Simulation summary

crystal & symmetry & system & functional & result \\
\hline
CaCu$_2$Al$_2$ & P4/nmm & - & r2SCAN meta-GGA & 3d orbital population per Cu atom (occupied states) 9.7; centroid of the occupied Cu 3d PDOS (E$_F$ = 0) -3.48 eV; 3p orbital population per Al atom (occupied states) 2.7; centroid of the occupied Al 3p PDOS (E$_F$ = 0) -2.58 eV \\
TlAs$_2$O$_6$ & P-31m & at 300 K & r2SCAN meta-GGA & lattice thermal conductivity 5.7 W/(m K); isotopically pure lattice thermal conductivity 5.7 W/(m K); κ$_{ph}$ with boundary scattering for 100 nm grains 4.8 W/(m K); lattice component of thermal diffusivity 2.5 mm²/s; isochoric heat capacity Cv 2.31 MJ/(m³ K); heat-capacity-weighted anharmonic phonon linewidth as a percentage of frequency 1.5 \\
Ti$_7$In$_3$ & C2/m & - & r2SCAN meta-GGA & elastic modulus c$_{11}$ 187 GPa; elastic modulus c$_{12}$ 88.3 GPa; elastic modulus c$_{13}$ 37.4 GPa; elastic modulus c$_{22}$ 132 GPa; elastic modulus c$_{23}$ 85.1 GPa; elastic modulus c$_{33}$ 183 GPa \\
inverse spinel Zn$_2$SnO$_4$ & Imma & - & r2SCAN + spin-orbit coupling & intrinsic S at T = 900 K (DOS scattering model) -840 μV K⁻¹ \\